{"compound": "Nb2Ru3Co3", "space_group": "P-4m2", "method": "PET-OMat-S (machine-learned potential)", "volume of the unit cell [Å³]": 108.5, "number of formula units Z": 1}
{"compound": "DyPtIn", "space_group": "Pnma, no. 62", "method": "r2SCAN", "unit cell volume (12 atoms) [Å³]": 259.4}
{"compound": "Y2ZnSi", "space_group": "P4/mmm, no. 123", "method": "PBEsol", "unit cell volume [Å³]": 84.35, "number of atoms in the cell": 4}
{"compound": "zabuyelite (lithium carbonate)", "space_group": "C2/c, no. 15", "method": "HSE06+D3", "unit cell volume [Å³]": 223.9, "number of atoms in the cell": 24, "volume per atom [Å³]": 9.330}
{"compound": "LuPtCd2", "space_group": "P4/mmm, no. 123", "method": "PBEsol", "unit cell volume (Z = 1) [Å³]": 78.66}
{"compound": "Al2MoO6", "space_group": "Pbcm, no. 57", "method": "r2SCAN", "unit cell volume (36 atoms) [Å³]": 554.4}
{"compound": "NiIn2", "space_group": "P-3m1, no. 164", "method": "PBEsol", "cell volume V [Å³]": 56.20, "number of formula units Z": 1}
{"compound": "Sc2InN", "space_group": "P6_3/mmc, no. 194", "method": "r2SCAN", "unit cell volume (Z = 2) [Å³]": 137.1}
{"compound": "Fe5Ni6Si", "space_group": "C2/m, no. 12", "method": "r2SCAN", "cell volume (24 atoms) [Å³]": 266.9}
{"compound": "Cs2NaBr3", "space_group": "P-3m1, no. 164", "method": "PET-OMat-S (machine-learned potential)", "volume of the unit cell (Z = 1) [Å³]": 251.4}
{"compound": "Bi2NiO5", "space_group": "Pna21", "method": "r2SCAN+U+rVV10", "conventional cell volume (32 atoms) [Å³]": 399.7}
{"compound": "Li3Zn5Ag6", "space_group": "Amm2, no. 38", "method": "PET-OMAD-S (machine-learned potential)", "cell volume (Z = 2) [Å³]": 413.4}
{"compound": "Hf3TaMn4", "space_group": "P4/mmm, no. 123", "method": "r2SCAN", "cell volume V (8 atoms) [Å³]": 130.6}
{"compound": "Si2Bi2Se", "space_group": "P2/m, no. 10", "method": "r2SCAN+rVV10", "volume of the unit cell [Å³]": 2205, "number of atoms in the cell": 80}
{"compound": "FrNa2SbS4", "space_group": "I-42m, no. 121", "method": "PBEsol", "cell volume [Å³]": 479.4, "number of formula units Z": 2}
{"compound": "RbGd(CO3)2", "space_group": "C2/c", "method": "r2SCAN+rVV10", "unit cell volume (Z = 4) [Å³]": 544.4}